NbV5C2As2 in Amm2, no. 38
functional: r2SCAN
cell volume V: 248.6 Å³
number of atoms in the cell: 20

La3Ru2Ge3 in C2/m, no. 12
functional: r2SCAN+D3(BJ)
cell volume V (16 atoms): 370.0 Å³

PbZr3O2 in P-4m2, no. 115
functional: r2SCAN+rVV10
cell volume V: 1217 Å³
number of formula units Z: 12
volume per atom: 16.90 Å³

MoVS4 in P-6m2, no. 187
functional: PBE+D3(BJ)
cell volume V (Z = 1): 101.4 Å³

Ti3W3Al2C4 in P-3m1, no. 164
functional: rev-vdW-DF2
cell volume V: 147.5 Å³
number of formula units Z: 1

rock salt tin telluride in Fm-3m, no. 225
functional: PBEsol
cell volume V: 248.8 Å³
number of atoms in the cell: 8

CoNi3 in P63/mmc
functional: PBEsol
cell volume V (Z = 2): 83.23 Å³

lithium chloride in I4/mmm, no. 139
functional: rev-vdW-DF2
cell volume V (8 atoms): 161.0 Å³

Sb2SSeTe in R3m, no. 160
functional: PET-OMAD-S+D3(BJ) (machine-learned potential)
cell volume V (hexagonal axes, Z = 3): 381.0 Å³

Hf4B2O11 in P1, no. 1
functional: PBE
cell volume V (Z = 1): 223.6 Å³
volume per atom: 13.15 Å³

TiIr2Ga in Fm-3m
functional: rev-vdW-DF2
cell volume V: 232.0 Å³
number of atoms in the cell: 16
volume per atom: 14.50 Å³

AgInS2 in P3m1
functional: PBEsol
cell volume V (Z = 1): 96.46 Å³

Pd2HgCu3 in P4/mmm, no. 123
functional: HSE06
cell volume V (Z = 1): 86.64 Å³
volume per atom: 14.44 Å³

Ca4PdPt3In2 in P1, no. 1
functional: PET-OMAD-S (machine-learned potential)
cell volume V: 221.5 Å³
number of formula units Z: 1

SnGeO4 in P-42_1m, no. 113
functional: r2SCAN
cell volume V: 128.4 Å³
number of atoms in the cell: 12
volume per atom: 10.70 Å³

LuScV2O8 in I-4m2, no. 119
functional: PBEsol
cell volume V: 290.9 Å³
number of atoms in the cell: 24
volume per atom: 12.12 Å³